Calculated properties

Formula, Space group, Method, Re εr at 633 nm wavelength, Absorptive part ε2 of the complex permittivity for 633 nm light
Zn2Ag4Mg2Ba3, "P-3m1, #164", r2SCAN meta-GGA, -12, 12
CoSrPH, "P4/nmm, #129", r2SCAN meta-GGA, 1.6, 8.5
Ba3Au2Bi4, C2/m, r2SCAN+rVV10, 7.1, 17
CdCaTl4O8, "R3m, #160", r2SCAN meta-GGA, 5.7, 3.0